| crystal | symmetry | theory | effective longitudinal optical phonon frequency [meV] |
|---|---|---|---|
| SrWON2 | P1 | r²SCAN | 68 |